[r2SCAN] Y8P3NSe4 (R-3m): second-order elastic constant C11 = 172 GPa, second-order elastic constant C12 = 44.3 GPa, second-order elastic constant C13 = 58.2 GPa, second-order elastic constant C33 = 152 GPa, second-order elastic constant C44 = 73.0 GPa, second-order elastic constant C14 = -20.4 GPa
[HSE06] Cs2AmS3 (C2/m): theoretical E_g = 0.6 eV
[HSE06] Mg3CdTe4 (P-4m2, #115), cadmium-on-tellurium antisite defect: charge-state transition level (2+/+) referenced to the VBM = 1.46 eV, charge-state transition level (2+/+) under the CBM = 1.31 eV, charge-state transition level (+/0) referenced to the VBM = 1.49 eV, charge-state transition level (+/0) under the CBM = 1.28 eV, charge-state transition level (0/-) referenced to the VBM = 2.37 eV, charge-state transition level (0/-) under the CBM = 0.41 eV
[r2SCAN] EuPt4Ag (F-43m): V_zz at the Eu nucleus = 0.00 ×10²¹ V/m², V_zz at the Ag nucleus = 0.00 ×10²¹ V/m²